GGA-PBEsol gives Ag2EuGa2 (I4/mmm) an atomic volume of 20 A^3/atom. r2SCAN+SOC gives holes in N3Sc2Y (P-3m1) (remark: The undoped crystal's own electrons and holes change the coefficient by 10 μV/K or more up to 10¹⁹ per cm³ at 600 K and up to 10²⁰ at 900 K, and the second set's often at heavier doping and lower temperature too. Those values, of which some even have their sign reversed, hang on the gap, and on giving electrons and holes the same relaxation time. r2SCAN usually makes a gap too narrow. HSE06 gives these bands a gap of 0.90 eV) a (PF/τ)_max (300 K) of 9.6 ×10¹⁰ W/(m K² s), a (PF/τ)_max (600 K) of 29 ×10¹⁰ W/(m K² s) and a (PF/τ)_max (900 K) of 54 ×10¹⁰ W/(m K² s). r2SCAN+SOC predicts that Ba6FGe2N (P2_1/c) (remark: The undoped crystal's own electrons and holes change the coefficient by 10 μV/K or more up to 10¹⁸ per cm³ at 600 K and up to 10¹⁹ at 900 K, and the second set's often at heavier doping and lower temperature too. Those values hang on the gap, and on giving electrons and holes the same relaxation time. r2SCAN usually makes a gap too narrow. HSE06 gives these bands a gap of 0.78 eV) has an intrinsic Seebeck coefficient at 300 K of -140 uV/K, an intrinsic Seebeck coefficient at 600 K of -40 uV/K and an intrinsic Seebeck coefficient at 900 K of -20 uV/K. Stillinger-Weber (force field) gives Hg5Se2Te3 (R3m) (-0.75% [1-100] uniaxial strain) an atomic volume of 31 A^3/atom. r2SCAN+U predicts that Co2La2O7 (I-4) has a me* (DOS) of 1.3 m0, an effective density of states at the conduction band edge at 300 K of 3.8e+19 per cm³, a ΔE to next CB (same spin) of 0.46 eV, a hole effective mass mh* of 6.0 m0, a hole DOS mass mdh of 9.4 m0 and an effective DOS Nv (T = 300 K) of 7.2e+20 per cm³. r2SCAN with HSE06 band edges predicts that Al_Ti in N6Sr5Ti2 (C2/c) has an acceptor ionization energy (0/-) of 0.65 eV and a charge-state transition level (0/-) under the CBM of 1.94 eV. HSE predicts that Cs3RbSn4Bi4 (Cm) (remark: doubtful: it includes the strain energy of another functional's geometry) has a mixing enthalpy with respect to P63mc CsSnBi and P63mc RbSnBi of 0.710 meV atom⁻¹. HSE gives La_Ba in BaO5PtSm2 (P4/mbm) (remark: 4f levels left out) a charge-state transition level (+/-) referenced to the VBM of 2.89 eV and a charge-state transition level (+/-) under the CBM of 1.01 eV. r²SCAN gives Y7S8 (Fm-3m) an Y 4d electron count per atom (filled states) of 2.1, a S 3p electron count per atom (filled states) of 4.7 and a DOS-weighted average of E − EF over occupied S 3p states of -5.10 eV. r²SCAN gives PdInGa3 (P21/m) an In quadrupolar coupling magnitude of 188 MHz and a highest zero-field quadrupole resonance frequency of the In nuclei of 29.7 MHz. r²SCAN predicts that Ag3F9Ti (Cc) has an electron effective mass m* of 7.40 m0. r2SCAN+U predicts that F6NiRu (R-3) has a closest Ru–F contact distance of 1.93 angstrom and a closest Ni–F contact distance of 2.00 angstrom.